Sc$_{8}$RhCu$_{2}$ (space group #12)
functional: r2SCAN
bulk modulus: 79 GPa

CaMoO$_{3}$ (space group #2)
functional: r²SCAN+U
bulk modulus: 176 GPa